According to DFT-r2SCAN, VCrMnSi in F-43m (remark: doubtful) has a cell volume of 188.1 Å³ and a number of formula units Z of 4. According to PET-OMat-S (machine-learned potential), cubic MgNiCo4O8 in F-43m, #216 has a unit-cell volume of 538.6 Å³, a number of formula units Z of 4 and a volume per atom of 9.618 Å³. At the DFT-r2SCAN level, GePbCSn in P-4m2 shows a conventional cell volume of 185.9 Å³, a number of formula units Z of 2 and a volume per atom of 23.24 Å³. At the r2SCAN+rVV10 level, TiSn2As4 in P21/m shows a volume of the unit cell of 1175 Å³ and a number of formula units Z of 8. At the SevenNet-0 (machine-learned potential) level, Ga3AlAs2P2 in Cm shows a cell volume V of 354.1 Å³ and a number of formula units Z of 2. According to DFT-PBE, cubic Lu3HfIr4 in Im-3m, #229 has a unit cell volume of 298.2 Å³ and a number of atoms in the cell of 16. At the DFT-PBEsol level, SiC2 in P-3m1 shows a volume of the conventional unit cell (Z = 2) of 54.60 Å³. At the vdW-DF2 level, monoclinic Hg2Zn3Se3Te2 in Cm, #8 shows a volume of the unit cell of 627.2 Å³ and a number of atoms in the cell of 20. At the r2SCAN+rVV10 level, rhombohedral AlGeSe in R-3m, #166 shows a volume of the unit cell (hexagonal axes) of 435.8 Å³ and a number of atoms in the cell of 18. At the rVV10 level, monoclinic SnGe3SeS2Te in Pm, #6 shows a cell volume V of 210.9 Å³, a number of formula units Z of 1 and a volume per atom of 26.36 Å³. According to DFT-r2SCAN, cubic Mn3SnH in Pm-3m, #221 has a unit cell volume of 64.85 Å³ and a number of atoms in the cell of 5. According to DFT-r2SCAN, trigonal K3NpPu2O9 in P-3m1, #164 has a volume of the conventional unit cell of 234.6 Å³ and a number of formula units Z of 1. At the PET-OMAD-S (machine-learned potential) level, Ti2RhPdGa2 in P-6m2 shows a unit-cell volume (Z = 1) of 87.14 Å³. According to AM05, tetragonal Pb3O4 in P42/mbc, #135 has a unit cell volume of 533.1 Å³ and a number of formula units Z of 4. According to r2SCAN+U+rVV10, CuCoO(AsO4) in P-1 has a volume of the conventional unit cell (Z = 4) of 340.8 Å³ and a volume per atom of 10.65 Å³. At the DFT-r2SCAN level, orthorhombic Dy2Tl in Pmmn, #59 shows a cell volume V (12 atoms) of 333.2 Å³ and a volume per atom of 27.77 Å³. According to DFT-r2SCAN, monoclinic ScPt2 in C2/m, #12 has a volume of the conventional unit cell (Z = 4) of 197.2 Å³. At the DFT-HSE06 level, Ti6CuGa2 in P-62m shows a unit cell volume of 144.0 Å³ and a number of atoms in the cell of 9. According to DFT-PBEsol, orthorhombic Pt10Tl2AsP in Pmmm, #47 has a unit cell volume of 226.2 Å³ and a number of formula units Z of 1. At the HSE12 level, orthorhombic Y2S2Te in Immm, #71 shows a conventional cell volume (Z = 2) of 301.5 Å³. According to r2SCAN+rVV10, triclinic SbNOF6 in P1, #1 has a cell volume V (9 atoms) of 118.0 Å³. At the DFT-r2SCAN level, wolframite-type MnMoO4 (remark: not the ground state) shows a conventional cell volume of 135.1 Å³, a number of atoms in the cell of 12 and a volume per atom of 11.26 Å³. According to DFT-r2SCAN, monoclinic Na2LaInSe4 in P2/m, #10 has a volume of the unit cell of 210.7 Å³ and a number of atoms in the cell of 8. According to rev-vdW-DF2, monoclinic Ba3CaLa2N4 in Pm, #6 has a unit-cell volume of 255.1 Å³ and a number of formula units Z of 1.